Within r2SCANh, calcite-type ScBO3 is found to have an energy of formation of -3.31 eV per atom.
Within DFT (r2SCAN), ScSn2TaO6 [Amm2] is found to have an energy of formation of -2.54 eV per atom.
Cs2Nb2TeSSe4 [P1] was studied in DFT-PBEsol, where its energy of formation equals -0.88 eV per atom.
Within r2SCAN+rVV10, Ge2Sb2Se5 [P-3m1] is found to have an energy of formation of -0.23 eV per atom.
Within PBEsol+D3, Cd5PbSe4Te2 [P3m1] (remark: doubtful: it includes the strain energy of another functional's geometry) is found to have an energy of formation of -0.38 eV per atom.
Within r2SCAN+rVV10, C13H18F3NO4 [P21] is found to have an energy of formation of -0.43 eV per atom.
Within DFT (r2SCAN), RhIrP6 [C2/m] is found to have an energy of formation of -0.71 eV per atom.
LuNiC2 [Amm2] was studied in RPBE, where its energy of formation equals -0.26 eV per atom.
Within DFT-PBEsol, Y3HfZn4 [P4/mmm] is found to have an energy of formation of -0.30 eV per atom.
chalcopyrite CdSiAs2 was studied in DFT (r2SCAN), where its energy of formation equals -0.20 eV per atom. As measured, it has a formation enthalpy of -74.5 kJ/mol.
Within DFT (r2SCAN), BaCa2LaRu [P4/mmm] is found to have an energy of formation of -0.06 eV per atom.
Within hybrid DFT (HSE06), V2PdAg [P4/mmm] is found to have an energy of formation of 0.17 eV per atom.
Within PET-OMat-S (machine-learned potential), Cs8SeSTe2 [P2/m] is found to have an energy of formation of -1.04 eV per atom.
Within DFT (r2SCAN), a random alloy of CaAu0.25Cu0.75In2 [Cmcm] is found to have an energy of formation of -0.46 eV per atom.
Within DFT (r2SCAN), Y4C3 [I-43d] is found to have an energy of formation of -0.39 eV per atom.
Within DFT-PBEsol, La4Hg3Ga [R-3m] is found to have an energy of formation of -0.54 eV per atom.
Within r2SCAN+rVV10, CsTl4Sb2 [R-3m] is found to have an energy of formation of -0.12 eV per atom.
Cs3Ac3ThSe8 [R-3m] was studied in r2SCAN+rVV10, where its energy of formation equals -2.07 eV per atom.
Fe2Mn [C2/m] was studied in hybrid DFT (HSE06) (remark: doubtful: it includes the strain energy of another functional's geometry), where its energy of formation equals 0.75 eV per atom.
Within BEEF-vdW, SrMg2As2 [I4/mmm] is found to have an energy of formation of -0.85 eV per atom.
Bi2CuIrO6 [P-1] was studied in r2SCAN+U, where its energy of formation equals -1.09 eV per atom.
Within DFT (r2SCAN), Sc2TiRh3 [Cmmm] is found to have an energy of formation of -0.96 eV per atom.
ZrS [F-43m] was studied in MS0, where its energy of formation equals -1.01 eV per atom.
Within r2SCAN+rVV10, Li2MoO3(TeO3) [P21/c] is found to have an energy of formation of -1.97 eV per atom.